Computed values

When CoMnZn4 [P4/mmm] is calculated with PBEsol+SOC (remark: another spin order may be lower), the total spin moment is 2.54 μB/formula unit.
We ran r2SCAN on Rh5PbSb3 [Cmcm] and found that its net magnetic moment is 0.00 μB per formula unit.
When Cr3MnNa3S8 [R-3m] is calculated with r2SCAN (remark: the magnetic order is undecided), the magnetic moment per formula unit is 12.0 μB.
We ran r2SCAN on Ba2H6Mg [P-3m1] and found that its net magnetic moment is 0.00 μB per formula unit.